At the r²SCAN+U level, InVBr₂F (space group P4/mmm, no. 123) shows an EFG tensor eigenvalue V_zz for F of 9.46 ×10²¹ V/m² and an EFG asymmetry (F) of 0.00.

At the r²SCAN+rVV10 level, La4YBi5 (space group I4/m) shows an EFG tensor eigenvalue V_zz for La of 1.20 ×10²¹ V/m², an EFG asymmetry (La) of 0.03, a magnitude of e²qQ/h at the La site of 5.96 MHz, a highest NQR transition frequency for La of 1.28 MHz, an EFG tensor eigenvalue V_zz for Y of 1.96 ×10²¹ V/m² and an EFG asymmetry (Y) of 0.00.

At the r²SCAN+rVV10 level, the barium aluminum arsenide Ba₃AlAs₃ (space group Cmce, no. 64) shows a m_h* along b of 0.63 m₀, a c-axis hole mass m_h,c of 1.0 m₀ and a hole effective mass along the a axis of 3.2 m₀.

At the r2SCAN level, the palladium gold phosphide Pd₈AuP₂ (space group C2/m, no. 12) shows an EFG tensor eigenvalue V_zz for P of -1.84 ×10²¹ V/m² and an EFG asymmetry (P) of 0.70.

According to r²SCAN+U, the magnesium nickel oxide MgNi₄O₈ (space group R-3m, no. 166) (at a temperature of 300 K) has a κ_L ∥ a (within one 100 nm grain) of 20 W/mK, a single-grain lattice thermal conductivity κ_l (b axis, 100 nm grain) of 20 W/mK and an intragranular κ_lat along the c axis (grain size 100 nm) of 7.0 W/mK.

According to r2SCAN, the neutral V_Mg defect (next to 1 S and 3 Te) in ordered MgS₀.₅Te₀.₅ (space group R3m, no. 160) (64 atoms per supercell) has an average outward displacement of the defect's nearest neighbors of -0.255 Å and a maximum displacement of a host atom from its unrelaxed position of 0.380 Å.

At the r2SCAN level, intermetallic LaMg₄Cu₂ (space group P4₂/mnm, no. 136) shows a V/N of 21.1 Å³ per atom.

According to r²SCAN+rVV10, Zr₆CO₈Se₂ (space group P-3m1, no. 164) has a V/N of 13.6 Å³ per atom.